{"formula": "Cs4SnTe4", "sg": "P-43m, cubic", "xc": "r²SCAN+rVV10", "ρ [g/cm³]": 4.37, "signed distance to the hull of all other phases (positive above) [meV per atom]": 66, "cohesive energy [eV/atom]": 2.86}
{"formula": "Ti5VC3", "sg": "C2/m, monoclinic", "xc": "r2SCAN meta-GGA", "ρ [g/cm³]": 4.72, "signed distance to the hull of all other phases (positive above) [meV per atom]": 69, "cohesive energy [eV/atom]": 6.35, "total density of states (TDOS) at E_F [per eV per atom]": 0.51}
{"formula": "orthorhombic stannous tungstate", "xc": "DFT-LDA", "ρ [g/cm³]": 7.72, "signed distance to the hull of all other phases (positive above) [meV per atom]": -3}
{"formula": "Hf2ZnC", "sg": "Cmcm, orthorhombic", "xc": "r2SCAN meta-GGA", "ρ [g/cm³]": 11.53, "signed distance to the hull of all other phases (positive above) [meV per atom]": 16, "cohesive energy [eV/atom]": 6.14, "total density of states (TDOS) at E_F [per eV per atom]": 0.36}
{"formula": "cubic antiperovskite Ca3GeO", "sg": "Pm-3m, cubic", "xc": "r²SCAN+rVV10", "ρ [g/cm³]": 3.37, "signed distance to the hull of all other phases (positive above) [meV per atom]": -25, "cohesive energy [eV/atom]": 4.49}
{"formula": "KHCl2", "sg": "C2/c", "xc": "r2SCAN meta-GGA", "ρ [g/cm³]": 1.725, "avg. NN distance r_NN [Å]": 1.883, "lattice parameter a [Å]": 10.21, "b-axis lattice constant [Å]": 5.244, "c lattice constant [Å]": 8.934, "β (conventional cell) [°]": 116.6}
{"formula": "amorphous Si31.4Al2.4O66.3", "xc": "r²SCAN+rVV10", "remark": "a learned potential made the glass", "mass density [g/cm³]": 2.275, "modulus of elasticity [GPa]": 72.177, "⟨CN_cation⟩": 3.990, "mean bond length [Å]": 1.628, "formation energy [eV/atom]": -2.965}
{"formula": "Hf4Ta2GaC5", "sg": "P63/mmc", "xc": "r2SCAN meta-GGA", "ρ [g/cm³]": 12.74, "signed distance to the hull of all other phases (positive above) [meV per atom]": 11, "cohesive energy [eV/atom]": 7.78, "total density of states (TDOS) at E_F [per eV per atom]": 0.24}
{"formula": "Hg3Te2S", "sg": "Cc, monoclinic", "xc": "r²SCAN+rVV10", "ρ [g/cm³]": 7.84, "signed distance to the hull of all other phases (positive above) [meV per atom]": 27, "cohesive energy [eV/atom]": 1.88, "total density of states (TDOS) at E_F [per eV per atom]": 0.01}
{"formula": "KMgHF2", "sg": "Pmma, orthorhombic", "xc": "r²SCAN+rVV10", "ρ [g/cm³]": 2.73, "signed distance to the hull of all other phases (positive above) [meV per atom]": 13, "cohesive energy [eV/atom]": 3.90}
{"formula": "HoBiS3", "sg": "Pnma, orthorhombic", "xc": "r²SCAN+rVV10", "ρ [g/cm³]": 6.82, "signed distance to the hull of all other phases (positive above) [meV per atom]": 48}
{"formula": "amorphous AgSbSe (atomic ratio Ag:Sb:Se = 5:45:50)", "xc": "r²SCAN+rVV10", "remark": "a learned potential made the glass", "mass density [g/cm³]": 5.50}
{"formula": "Hg2Mo2O7", "sg": "P-1", "xc": "r2SCAN meta-GGA", "ρ [g/cm³]": 7.05, "signed distance to the hull of all other phases (positive above) [meV per atom]": -7, "cohesive energy [eV/atom]": 4.55}
{"formula": "Na3PdC2", "sg": "R-3m, rhombohedral", "xc": "vdW-DF-cx", "ρ [g/cm³]": 2.84, "signed distance to the hull of all other phases (positive above) [meV per atom]": 212, "total density of states (TDOS) at E_F [per eV per atom]": 0.34}
{"formula": "Ba3PbZr2O9", "sg": "P-3m1, trigonal", "xc": "HSE06 hybrid DFT", "ρ [g/cm³]": 6.996, "avg. NN distance r_NN [Å]": 2.267, "lattice parameter a [Å]": 5.958, "c lattice constant [Å]": 7.300, "avg. NN distance at the Pb site (6 neighbors) [Å]": 2.145}
{"formula": "BaAs2Bi", "sg": "C2/m, monoclinic", "xc": "r2SCAN meta-GGA", "ρ [g/cm³]": 6.464, "avg. NN distance r_NN [Å]": 2.730, "lattice parameter a [Å]": 12.59, "b-axis lattice constant [Å]": 8.324, "c lattice constant [Å]": 5.264, "β (conventional cell) [°]": 112.4}